At the r²SCAN+rVV10 level, SrGdCuTe2Se (Cmcm, #63) shows an effective electron mass in the a direction of 0.29 mₑ, an electron effective mass along the b axis of 0.76 mₑ and a conduction-band effective mass along c of 1.4 mₑ.
According to DFT-r2SCAN, Sr2BiRhO6 (C2/m, #12) has a convex hull distance ΔE_hull of 38 meV/atom, an atomization energy per atom of 4.72 eV atom⁻¹, a ρ of 7.18 g/cc and an E_form (SOC) of -1.842 eV atom⁻¹.
At the DFT-r2SCAN level, Cu2WO6 (Fddd, #70) shows an average volume per atom of 12 Å³/atom.
According to DFT-r2SCAN, NiPt6Al (Fmmm) has a (ρλ)_max (worst transport axis) of 13.0 ×10⁻¹⁶ Ω m² and a transport spin polarisation of 23 %.